* tetragonal Na2LiUO4 [I4/mmm, no. 139]: r2SCAN maximum local moment m_max 0.82 μ_B, saturation magnetic polarisation Js 0.00 T, energy change from FM to the most stable non-FM ordering -5 meV per magnetic atom
* tetragonal XeCl2 [I4/mmm, no. 139]: HSE06+D3 HSE06 maximum zone-center phonon frequency without the non-analytical term correction 549 1/cm, HSE06 IR intensity ratio I_max/ΣI 88 %, maximum IR mode intensity calculated with HSE06 4 km/mol per formula unit, HSE06 total integrated infrared absorption intensity per unit volume 0.03 km/mol per Å³, strongest IR-active phonon frequency from the HSE06 hybrid functional 63 1/cm